DFT results

With r²SCAN+rVV10, we obtain for the point defect Pb_i[0] in Pb5S5SnTe (space group Cm) (36-atom cell) a maximum change in position of a host atom of 1.441 Å.
With r²SCAN + spin-orbit coupling, we obtain for electrons in BaF6Si (space group R-3m) a thermoelectric power at room temperature and a carrier density of 1e+18 cm⁻³ of -405 μV/K, a thermoelectric power at room temperature and a carrier density of 1e+19 cm⁻³ of -214 μV/K and a thermoelectric power at room temperature and a carrier density of 1e+20 cm⁻³ of -68 μV/K.